DFT results

compound  space group  theory  result
La4RuCu3  Pmm2  r2SCAN+SOC  cell volume 197.4 Å³; number of formula units Z 1
Ti5In  Cmmm  PET-MAD-S 1.6 (machine-learned potential)  unit cell volume (Z = 2) 214.4 Å³; volume per atom 17.87 Å³